Calculated properties

According to r2SCAN meta-GGA, Eu1 F6 Rb2 in P-3m1, no. 164 has a valence-band effective DOS at room temperature of 5e+20 per cm³, an energy separation to the next valence band of the same spin of 0.28 eV and a ΔE to VB top of opposite spin of 0.60 eV.

At the r²SCAN+U level, h-indium manganite in P6_3cm, no. 185 shows a valence-band effective DOS at room temperature of 6.1e+20 per cm³, an energy separation to the next valence band of the same spin of 0.00 eV and a ΔE to VB top of opposite spin of 0.50 eV.

At the r²SCAN+U+rVV10 level, Br9 Cr2 Na1 Rb3 in P-3m1, no. 164 shows a valence-band effective DOS at room temperature of 1.8e+20 per cm³, an energy separation to the next valence band of the same spin of 1.14 eV and a ΔE to VB top of opposite spin of 1.19 eV.

According to r2SCAN meta-GGA, Gd4Si3S12 in P21/c has a valence-band effective DOS at room temperature of 1.2e+20 per cm³, an energy separation to the next valence band of the same spin of 0.00 eV and a ΔE to VB top of opposite spin of 0.06 eV.

According to r²SCAN+rVV10, Cl9 Cs3 Na2 Pu1 in P-3m1, no. 164 has a valence-band effective DOS at room temperature of 6.4e+20 per cm³, an energy separation to the next valence band of the same spin of 0.00 eV and a ΔE to VB top of opposite spin of 0.01 eV.

According to r²SCAN+rVV10, Cl3 H1 Pu1 in P-1, no. 2 has a valence-band effective DOS at room temperature of 6.8e+20 per cm³, an energy separation to the next valence band of the same spin of 0.00 eV and a ΔE to VB top of opposite spin of 2.18 eV.

According to r²SCAN+U, MgFeCr4O8 in Cm has a valence-band effective DOS at room temperature of 7.4e+20 per cm³, an energy separation to the next valence band of the same spin of 0.69 eV and a ΔE to VB top of opposite spin of 0.96 eV.

According to r2SCAN meta-GGA, N4 Na2 Np1 Pu1 in P2/m, no. 10 has a valence-band effective DOS at room temperature of 1e+20 per cm³, an energy separation to the next valence band of the same spin of 0.05 eV and a ΔE to VB top of opposite spin of 0.62 eV.